- KPaTe2 in R-3m, No. 166: HSE06 computed band gap E_g 0.0 eV
- Au4In3Sn2Sb in P3m1, No. 156, neutral gold monovacancy (next to 1 Au, 4 In and 3 Sn), 30-atom cell, from the pure elements: r2SCAN E_form 1.0 eV
- GdTeSe2O in P4/nmm, No. 129: PBEsol (remark: without LO-TO splitting) highest phonon wavenumber at q = 0 (without LO–TO splitting) 442 cm⁻¹
- SmNi2Si2 in I4/mmm, (100) surface, 4.0 Å film: PBEsol surface energy γ 1.7 J/m²
- LaGaF6 in Fm-3m: r2SCAN 5d orbital population per La atom (occupied states) 0.8, lanthanum 5d band centre (filled states only, valence band top at zero) -1.58 eV, 4f orbital population per La atom (occupied states) 0.2, lanthanum 4f band centre (filled states only, valence band top at zero) -0.97 eV, 4s orbital population per Ga atom (occupied states) 0.4, gallium 4s band centre (filled states only, valence band top at zero) -4.48 eV
- Y2MoO2 in I4/mmm, No. 139: HSE06 (remark: not the ground state) lowest q = 0 optical phonon frequency ν_opt (minus sign if imaginary) 91.91 cm⁻¹
- InGaAl4P2As4 in C2/m, No. 12: r2SCAN V/N 18 Å³ per atom
- Cu5MnF12 in C2/m, No. 12: r2SCAN+U V/N 12 Å³ per atom
- MgMn2Se3 in Immm: r2SCAN and PBEsol+U band center of the strongest IR absorption 145 cm⁻¹, absolute infrared intensity of the most intense band 522 km/mol, total intensity of the IR-active modes 2318 km/mol, frequency of the highest polar LO mode 269 cm⁻¹
- MgAuInSe2 in P3m1, No. 156: r2SCAN+rVV10 crystal density 5.72 g/cm3, ΔE vs. competing phases 178 meV atom⁻¹, cohesive energy E_c 3.42 eV per atom
- LaBi2Cu2O4Se2 in I4/mmm: r2SCAN+rVV10 σ_abs/V for a small spherical nanoparticle in water at λ = 400–700 nm 5.9 μm²/μm³, σ_abs/V for a small spherical nanoparticle in water at λ = 700–1350 nm 4.3 μm²/μm³
- CsCoCl3 in P63/mmc, No. 194, +2.25% biaxial strain in the (0001) plane, other dimensions held: PBEsol net spin moment 0.6 Bohr magnetons per atom
- Sr6V9O2S22 in P-1: r2SCAN Bader partial charge averaged over Sr sites 1.60 e, Bader partial charge averaged over V sites 1.60 e, Bader partial charge averaged over O sites -1.15 e, Bader partial charge averaged over S sites -0.99 e
- Ti2Si2O7 in P21/c, No. 14: the spin-polarised Bethe-Salpeter equation (on G0W0's levels from HSE06) BSE energy of the first d-d exciton 0.04 eV
- rhombohedral Ca3SiO5 in R3m, No. 160: r2SCAN 3p orbital population per Si atom (occupied states) 0.9, silicon 3p band centre (filled states only, valence band top at zero) -4.47 eV, 2p orbital population per O atom (occupied states) 5.3, oxygen 2p band centre (filled states only, valence band top at zero) -2.55 eV
- Cr2MnGaN in Pmm2, No. 25: r2SCAN V/N 13 Å³ per atom
- WSi in P4/nmm, +2% uniaxial strain along [100]: OFR2 V/N 14 Å³ per atom
- K5MnH8 in Cmmm, No. 65: r2SCAN DOS effective mass m_d* of the conduction band 3.0 m0, electron effective density of states (Nc) at room temperature 1.3e+20 cm⁻³, ΔE to next CB (same spin) 0.15 eV, hole DOS effective mass 17 m0, effective density of states in the valence band at room temperature 1.8e+21 cm⁻³, separation of the two highest valence bands in the VBM spin channel 1.32 eV
- NbMo2 in Fmmm, No. 69: r2SCAN Nb-4d N(E_F) per eV per Nb atom 0.43, Mo-4d N(E_F) per eV per Mo atom 0.43
- Mg2Ag2Ga2Se3S3 in P1: PBEsol compression modulus 59 GPa
- SnPb2O6 in C2/m, No. 12: HSE06 polycrystalline longitudinal sound velocity 4.423 km/s, shear sound speed (polycrystalline) 2.200 km/s, elastic-constant Debye temperature T_D 305.6 K
- PrRhSi2 in Cmcm: r2SCAN ε_2^inter(0.5 eV) 45, ε_2^inter(0.75 eV) 29, ε_2^inter(1 eV) 23, ε_2^inter(1.25 eV) 17, ε_2^inter(1.5 eV) 12, ε_2^inter(2 eV) 13
- Fe3CoPd2 in P4/mmm, No. 123, on the lattice of Fe3CoNi2: rVV10 net spin moment 1.3 Bohr magnetons per atom
- IrPTe in P21/c, No. 14: PET-MAD-S 1.6 (machine-learned potential) lowest q = 0 optical phonon frequency ν_opt (minus sign if imaginary) 97.75 cm⁻¹
- YAuSe2 in R-3m, No. 166: LDA formation energy -0.9 eV per atom
- Zr2Mn2C3 in C2/m, No. 12: r2SCAN elastic constant C46 -14.0 GPa
- Ce3Co11B4 in P6/mmm, No. 191: r2SCAN 5d orbital population per Ce atom (occupied states) 2.6, centre of gravity of the occupied Ce 5d states with respect to the Fermi energy -3.07 eV, 4f orbital population per Ce atom (occupied states) 1.1, centre of gravity of the occupied Ce 4f states with respect to the Fermi energy -0.99 eV, 3d orbital population per Co atom (occupied states) 7.8, centre of gravity of the occupied Co 3d states with respect to the Fermi energy -2.41 eV
- Ba3ZrTa4O15 in P4/mbm: r2SCAN E_above_hull 21 meV atom⁻¹, cohesive energy E_c 7.08 eV per atom, crystal density 7.54 g/cm3, formation energy with SOC -3.331 eV per atom
- HfTa3B4 in Pmm2, No. 25: r2SCAN principal component of the electric field gradient at the hafnium site -5.72 ×10²¹ V/m², quadrupole asymmetry parameter for hafnium 0.21, magnitude of e²qQ/h at the Hf site 466 MHz, maximum hafnium nuclear quadrupole resonance (NQR) frequency 99.4 MHz
- La2Pd4GaSn3 in P-4m2: r2SCAN σ_abs/V for a small spherical nanoparticle in water at λ = 400–700 nm 27 μm²/μm³, σ_abs/V for a small spherical nanoparticle in water at λ = 700–1350 nm 6.8 μm²/μm³
- KZnNpSe3 in Cmcm, No. 63: HSE06 computed band gap E_g 1.6 eV
- Ti4ON3 in Pm-3m, No. 221, (210) face, top layer Ti2ON, then Ti2N2: r2SCAN work function Φ 2.5 eV